## MoO₂I₂ (C2/c), at a pressure of 4 GPa
PBEsol+DMFT results
electronic specific heat coefficient C_el/T: 1.850 mJ/(mol K²)

## WMn₂AlB₄ (Pmmm)
PBEsol+DMFT results
electronic specific heat coefficient C_el/T: 58.600 mJ/(mol K²)